Computed values

crystal, symmetry, functional, bulk modulus [GPa], lab value
Al5C3N, P63/mmc, r²SCAN, 180, -
hexagonal WBe2C2, P6_3/mmc, r²SCAN, 293, -
tetragonal CdBeSe2, I-42d, r²SCAN, 64, -
tetragonal Mg2NiIr3Si4, P-4m2, r²SCAN, 170, -
rhombohedral BaMg2Ag4Zn, R-3m, PET-OMAD-S (machine-learned potential), 46, -
NaTl-type LiCd, -, r²SCAN, 40, -
orthorhombic UBC, Cmcm, GGA-PBEsol, 229, -
triclinic Ca4TiN4, P-1, r²SCAN, 97, -
tetragonal La2CrRh3As4, P-4m2, r²SCAN, 123, -
SrSb4O11, P6322, r²SCAN, 166, -
CaSnN2, R-3m, SevenNet-0 (machine-learned potential), 126, -
tetragonal BeTe, P4_2/mnm, r²SCAN, 54, BeTe (F-43m): bulk modulus 66.8 GPa
Fe3CoPt2, C2/m, GGA-PBEsol, 218, -
trigonal RbNaHgF6, P312, r²SCAN, 22, -
NaCr3O8, C2/m, r2SCAN+U, 45, -
hexagonal Ba3Si5, P-62m, PET-OMAD-S (machine-learned potential), 42, -